First-principles data

At the DFT (PBE) level, V₅La₄Er (P4/mmm) shows a volume of the conventional unit cell of 253.2 Å³, a number of formula units Z of 1 and a volume per atom of 25.32 Å³.
At the r2SCAN meta-GGA level, Zn₃Au₆Ni (P2₁/m) shows a cell volume V (20 atoms) of 314.0 Å³.
At the r2SCAN+rVV10 level, Re₂SeS₃ (P1̄) shows a unit cell volume (12 atoms) of 229.4 Å³.
According to r2SCAN meta-GGA, BeCrP₄ (P2/m) has a cell volume V of 85.38 Å³ and a number of formula units Z of 1.
At the DFT (PBEsol) level, Ti₃ZrN₄H₄ (I4mm) shows a unit cell volume of 236.1 Å³ and a number of formula units Z of 2.
According to DFT (PBE), oldhamite (calcium sulfide) has a unit cell volume of 186.9 Å³, a number of atoms in the cell of 8 and a volume per atom of 23.36 Å³.
According to MACE-MPA-0+D3(BJ) (machine-learned potential), TaLa₂NaS₄O₂ (P1) (remark: doubtful) has a conventional cell volume (10 atoms) of 206.1 Å³.
At the DFT (PBEsol) level, nickel (Cmcm) shows a unit-cell volume (4 atoms) of 43.63 Å³.
At the r2SCAN meta-GGA level, Be₂Mo₂Ta (P4/mbm) shows a cell volume of 129.0 Å³ and a number of formula units Z of 2.
At the DFT (PBEsol) level, SnLi₂N₂ (P3̄m1) shows a cell volume (Z = 1) of 49.99 Å³.
According to AM05, La₂TeH₄ (R3̄m) has a cell volume (hexagonal axes, Z = 3) of 337.4 Å³ and a volume per atom of 16.07 Å³.
According to r2SCAN+U, FeCuCsF₆ (P1) has a unit-cell volume of 281.5 Å³ and a number of atoms in the cell of 18.
According to HSE06 hybrid DFT, Pt₃Se₆S₂ (P1) has a conventional cell volume (Z = 1) of 218.9 Å³.
According to PET-OMat-S (machine-learned potential), Mn2PtNi9 (P4/mmm) has a unit cell volume of 138.8 Å³, a number of atoms in the cell of 12 and a volume per atom of 11.56 Å³.
At the r2SCAN+SOC level, WLuF₆ (Fm3̄m) shows a conventional cell volume of 581.5 Å³ and a number of formula units Z of 4.
According to PET-MAD-S 1.6+D3(BJ) (machine-learned potential), CaBa₃Br₈ (Pm3̄m) has a volume of the conventional unit cell of 426.2 Å³, a number of formula units Z of 1 and a volume per atom of 35.52 Å³.
According to PBE+U, Na2Mn3PdO6 (P-1) has a conventional cell volume of 185.3 Å³, a number of formula units Z of 1 and a volume per atom of 15.44 Å³.
According to r2SCAN meta-GGA, Hg₃Mg₃Se₅Te (P3m1) has a volume of the conventional unit cell (12 atoms) of 347.1 Å³ and a volume per atom of 28.92 Å³.
At the r2SCAN meta-GGA level, K2GeOS2 (P-1) shows a unit cell volume (12 atoms) of 308.4 Å³.
At the PBE+D3(BJ) level, MoTaS₂Te₂ (P3m1) shows a unit-cell volume of 126.7 Å³ and a number of formula units Z of 1.
According to CHGNet 0.3.0 (machine-learned potential), Ti₃ZrO₈ (Cm) has a cell volume of 300.9 Å³ and a number of atoms in the cell of 24.
At the r2SCAN meta-GGA level, V₂Eu₂O₇ (C2/m) shows a unit cell volume of 344.1 Å³ and a number of formula units Z of 2.
At the SevenNet-0 (machine-learned potential) level, YO₂ (C2/m) shows a volume of the unit cell (Z = 4) of 158.4 Å³ and a volume per atom of 13.20 Å³.
According to MS0, Mg₂Pb₂STe₂Se (Amm2) has a cell volume of 463.9 Å³ and a number of formula units Z of 2.
At the HSE06 hybrid DFT level, InRb₂H₅ (I4mm) shows a unit-cell volume of 333.2 Å³, a number of formula units Z of 2 and a volume per atom of 20.82 Å³.
At the r2SCAN meta-GGA level, Al₄InP₄As (I4̄) shows a unit-cell volume of 437.3 Å³, a number of formula units Z of 2 and a volume per atom of 21.86 Å³.
According to DFT (PBE), Al₂Ga₃P₅ (R3m) has a conventional cell volume (hexagonal axes, 30 atoms) of 626.1 Å³.
At the r2SCAN+U level, delafossite palladium cobaltate shows a conventional cell volume (hexagonal axes, Z = 3) of 123.1 Å³.
At the r2SCAN meta-GGA level, rock salt mercury selenide (Fm3̄m) shows a cell volume V (8 atoms) of 188.8 Å³.
According to PET-OMat-S (machine-learned potential), Ga₅FeOs₄ (P4/mmm) has a unit cell volume (10 atoms) of 139.3 Å³.
According to DFT (PBEsol), Cd₃PtSe₃Te (P4/mmm) has a cell volume V (Z = 1) of 174.9 Å³.
At the DFT (PBEsol) level, cotunnite-type CaH2 (Pnma) shows a volume of the conventional unit cell of 137.1 Å³ and a number of formula units Z of 4.